Calculated properties

HSE06+D3(BJ) predicts that C<sub>6</sub>Al<sub>2</sub>Cl<sub>10</sub>N<sub>2</sub>S<sub>4</sub> (space group P-1) has a unit cell volume (24 atoms) of 520.3 Å³.
GGA-PBEsol predicts that Al<sub>2</sub>Ga<sub>3</sub>P<sub>3</sub>As<sub>2</sub> (space group Imm2) has a cell volume (20 atoms) of 424.2 Å³.
PET-OMAD-S+D3(BJ) (machine-learned potential) predicts that alpha-cesium lead triiodide (space group Pm-3m) has a unit-cell volume (5 atoms) of 231.8 Å³.
r2SCAN+rVV10 predicts that GaSiSe<sub>3</sub> (space group R-3) has a unit cell volume (hexagonal axes) of 687.6 Å³ and a number of formula units Z of 6.
PBE+U predicts that GaPt<sub>2</sub>Gd<sub>6</sub> (space group Immm) has a unit cell volume of 975.6 Å³, a number of formula units Z of 4 and a volume per atom of 27.10 Å³.
PET-OMat-S (machine-learned potential) predicts that MgRhSi2 (space group P21/m) has a unit cell volume of 130.6 Å³ and a number of atoms in the cell of 8.
r²SCAN gives RbCs<sub>3</sub>S<sub>2</sub> (space group P-4m2) a volume of the conventional unit cell of 263.7 Å³ and a number of atoms in the cell of 6.
GGA-PBEsol gives Cu<sub>2</sub>AgCo<sub>2</sub> (space group I4mm) a volume of the conventional unit cell of 120.9 Å³, a number of formula units Z of 2 and a volume per atom of 12.09 Å³.
MEAM (force field) predicts that Pd3Ni7 (space group C2/m) has a cell volume of 246.1 Å³ and a number of atoms in the cell of 20.
r2SCAN+U predicts that potassium hexafluorocobaltate(III) (K<sub>3</sub>CoF<sub>6</sub>) (space group P-1) has a unit-cell volume of 318.8 Å³, a number of formula units Z of 2 and a volume per atom of 15.94 Å³.
GGA-PBEsol predicts that Ba2SrCa7Zn2 (space group I4mm) has a unit-cell volume (24 atoms) of 910.9 Å³.
GGA-PBE gives TiZrCa<sub>2</sub>O<sub>6</sub> (space group P4/mmm) a unit cell volume of 129.3 Å³ and a number of formula units Z of 1.
GGA-PBEsol gives Ag<sub>2</sub>Au<sub>4</sub>YLa<sub>5</sub> (space group I4mm) a cell volume of 608.9 Å³ and a number of formula units Z of 2.
r2SCAN+rVV10 gives Cd<sub>3</sub>AsCl<sub>3</sub> (space group P-3m1) a cell volume V (14 atoms) of 371.4 Å³.
optB88-vdW gives β-tin(II) sulfide (space group Cmcm) a cell volume V (Z = 4) of 204.8 Å³.
r²SCAN predicts that NbCa<sub>5</sub>N<sub>5</sub> (space group Pbcm) has a cell volume V (Z = 4) of 714.6 Å³ and a volume per atom of 16.24 Å³.
LDA predicts that Ni<sub>3</sub>MnB<sub>2</sub>C<sub>2</sub> (space group P-6m2) has a cell volume V of 62.94 Å³, a number of formula units Z of 1 and a volume per atom of 7.868 Å³.
r²SCAN predicts that B<sub>6</sub>Sb<sub>5</sub>P (space group P31m) has a volume of the conventional unit cell of 201.8 Å³ and a number of formula units Z of 1.
optB86b-vdW predicts that Magnéli phase V<sub>5</sub>O<sub>9</sub> has a unit cell volume of 278.9 Å³, a number of atoms in the cell of 28 and a volume per atom of 9.960 Å³.
r²SCAN gives Sn<sub>2</sub>Ag<sub>6</sub>Ca (space group P4/mmm) a cell volume V (Z = 1) of 192.9 Å³.
HSE12s+SOC gives InPdMg<sub>4</sub> (space group I422) a cell volume of 253.6 Å³ and a number of atoms in the cell of 12.
PBEsol+D4 predicts that InKO<sub>2</sub> (space group R-3m) has a cell volume (hexagonal axes) of 170.3 Å³ and a number of formula units Z of 3.
PET-OMAD-S (machine-learned potential) predicts that Ti4InAlN2 (space group P-6m2) has a unit cell volume of 107.5 Å³, a number of formula units Z of 1 and a volume per atom of 13.44 Å³.
r²SCAN predicts that Cu<sub>3</sub>TaPo<sub>4</sub> (space group Fmm2) has a unit cell volume (Z = 4) of 913.0 Å³.